Computed values

YSc2ZrS4 [P2/m] was studied in r2SCAN, where its imaginary dielectric function ε2 (interband only) at 3 eV equals 1.7 and its imaginary dielectric function ε2 (interband only) at 5 eV equals 4.0.

Within r2SCAN+rVV10, Pr10C4Br15 [P-1] is found to have a modulus of rigidity of 15.7 GPa, a modulus of elasticity in tension of 39.9 GPa, a Poisson ratio (ν) of 0.27, a density of 5.15 g cm⁻³, a hydrostatic bulk modulus of 28.8 GPa and a universal elastic anisotropy index of 1.6.

NbPdPt2 [Pmmn] was studied in r2SCAN, where its Pd quadrupolar coupling constant CQ (absolute value) equals 125 MHz and its highest-frequency Pd NQR line equals 36.8 MHz.

Within r2SCAN, Gd2Ni2In [P4/mbm] is found to have a heat of formation of -0.45 eV atom⁻¹.

an Al0.125Ga0.875As0.5625P0.4375/ZnS0.375Se0.25Te0.375 heterostructure (substrate: Ge(110)) was studied in HSE06 + SOC (remark: this method failed a lab check: barrier for electrons), where its electron barrier from Al0.125Ga0.875As0.5625P0.4375 into ZnS0.375Se0.25Te0.375 equals 0.095 eV.

Within r2SCAN, ZrTiAu6 [C2/m] is found to have an average Bader volume of Zr of 12.9 Å3, an average Bader volume of Ti of 10.4 Å3 and an average Bader volume of Au of 19.7 Å3.

Within r2SCAN, a dilute Pt solute in Ru15PtB24 [P3m1] is found to have a dopant solution energy of 0.99 eV, a dopant solution energy at the solubility limit of 1.37 eV, a volume change per dopant atom of 2.6 Å3 and a solute-vacancy binding energy of 0.79 eV.

Within r2SCAN+rVV10 with HSE06 band edges, an I-for-Te substitution (I_Te) in gallium sesquitelluride (Ga2Te3) [Cc] (4a (0.13, 0.42, 0.36), allowed μi giving the lowest defect ΔHf) is found to have an E_form (EF at midgap) of 1.21 eV.

Within r2SCAN, Ba2YF7 [P21/c] is found to have a me* (19° from [100]) of 0.59 m₀, a me* along b of 0.69 m₀ and an electron effective mass at 19° from the normal to the ab plane of 0.71 m₀.

PbGeO4 [P-421m] was studied in r2SCAN, where its density equals 8.263 g cm⁻³, its mean nearest-neighbour distance equals 1.936 Å, its a equals 4.681 Å, its lattice parameter c equals 6.306 Å and its average of the 6 shortest interatomic distances from the Pb site equals 2.147 Å.

KScO2 [R-3m] was studied in r2SCAN, where its bulk modulus B0 equals 109 GPa.

Within r2SCAN, Sc3Ru5Si2 [P4/mbm] is found to have a lightness in the CIE L*a*b* color space of 73, a redness (a*) of -2, a yellowness (b*) of -3 and a CIELAB chroma C* of 4.

AgP15 [P-1] was studied in r2SCAN+rVV10, where its heat of formation equals -0.01 eV atom⁻¹.

Mg3ZnO4 [Pmmm] was studied in vdW-DF2, where its calculated lowest direct band-gap energy E_dir equals 3.210 eV.

Within vdW-DF3-opt1, RbBC [P63/mmc] is found to have a lowest zone-centre optic mode frequency (negative when imaginary) of 66.40 cm-1.

hexagonal MnCoSi was studied in r2SCAN, where its magnetization M equals 0.00 μ_B/atom.

Within r2SCAN+rVV10, C18H22N4O8 [P-1] is found to have a dE_g/dP of -45.3 meV/GPa, a calculated hydrostatic deformation potential of the gap (dE_g/dlnV) of 0.63 eV, a calculated volume deformation potential of the minimum direct band gap of 0.59 eV and a hydrostatic bulk modulus of 14.0 GPa.

Within r2SCAN+U shifted to the HSE06 gap, SrCo(AsO4)(OH) [P212121] is found to have a RI at 589 nm (along a) of 1.82, a n (E ∥ b, λ = 589 nm) of 1.81 and a refractive index for 589 nm light polarised parallel to the c-axis of 1.82.

Within r2SCAN, YMg5Rh6 [Cmmm] is found to have an Y-4d N(EF) per eV per Y atom of 0.24 and a Rh-4d N(EF) per eV per Rh atom of 0.55.

NaIrSe2 [P-3m1] (temperature: 300) was studied in PET-OMat, anharmonic (SCPH), static frequency at 300 K, on a structure that the potential relaxed and DFT didn't, where its static frequency of the lowest Γ-point optical phonon at 300 K from SCPH with a machine-learned potential equals 105 cm-1.

zirconium orthogermanate (ZrGeO4) [Cmmm] was studied in LMBJ, where its orientationally averaged effective hole mass (harmonic average) equals 2.133 m₀.

A P-for-C substitution (P_C) (next to 3 Ta and 3 Ti) in TaTi2C3 [P-3m1] (1-in-12 replacement) was studied in r2SCAN+SOC, where its substitutional energy equals 1.74 eV.

Within r2SCAN shifted to the HSE06 gap, Y3CmS6 [P21/m] is found to have a n (λ = 589 nm, E at 4° to a) of 2.67, a n (E ∥ b, λ = 589 nm) of 2.70 and a n(589 nm) nearly ⊥ ab of 2.70.

La5Zn4Ga [P4/mmm] was studied in r2SCAN, where its average Bader volume of La equals 25.6 Å3, its average Bader volume of Zn equals 27.1 Å3 and its average Bader volume of Ga equals 29.2 Å3.

Within PBEsol, TaNb2W4Cr [R-3m] is found to have a density of states N(E) averaged over approximately EF ± 0.2 eV of 0.537 states/eV per atom, a modulus of rigidity (Hill average) of 104.5 GPa, an aggregate Young's modulus Y (VRH) of 276.5 GPa, an elastic constant C11 of 390.2 GPa, an elastic constant C12 of 190.5 GPa and an elastic constant C13 of 198.3 GPa.

Within r2SCAN+rVV10, Mg3SnTe4 [P2/c] is found to have a tin 5s occupation number per atom of 1.9, a barycentre of the filled part of the Sn 5s band referenced to the valence band edge Ev of -5.95 eV, a tin 5p occupation number per atom of 1.9, a tellurium 5s occupation number per atom of 1.8, a barycentre of the filled part of the Te 5s band referenced to the valence band edge Ev of -11.27 eV and a tellurium 5p occupation number per atom of 5.1.

Within HSE06, K2Tl2Te2Se [C2/m] is found to have a calculated band gap with SOC of 0.00 eV.

Rb3Y2BiSe6 [C2/m] was studied in r2SCAN+rVV10, where its rubidium 4p occupation number per atom equals 6.0, its barycentre of the filled part of the Rb 4p band referenced to the valence band edge Ev equals -10.46 eV, its yttrium 4d occupation number per atom equals 1.7, its bismuth 6s occupation number per atom equals 2.0, its barycentre of the filled part of the Bi 6s band referenced to the valence band edge Ev equals -9.66 eV and its bismuth 6p occupation number per atom equals 2.2.

Within r2SCAN+rVV10, ZnIn2Bi [P4/mmm] is found to have an intraband plasma frequency of 8.69 eV, a Fermi-surface rms average of vF of 14.3 ×10⁵ m/s, a ρλ of 9.82 ×10⁻¹⁶ Ω m², a minimum plasma frequency of 7.33 eV, a maximum plasma frequency of 9.29 eV and a resistivity–mean free path product along the best axis of 8.61 ×10⁻¹⁶ Ω m².

YPdAg4 [F-43m] was studied in r2SCAN, where its cell volume per atom equals 18.8 Å^3/atom.

A La-for-Sr substitution (La_Sr) in Sr3SiO [Pnma] (Wyckoff 4c, x = 0.01, y = 0.25, z = 0.06, in the chemical potential limit that most favors the defect) was studied in r2SCAN+rVV10 with HSE06 band edges, where its E_form (EF at midgap) equals 0.01 eV.

KTiS2(11-23) surface [R-3m] was studied in r2SCAN, where its surface energy per unit area equals 0.32 J m-2.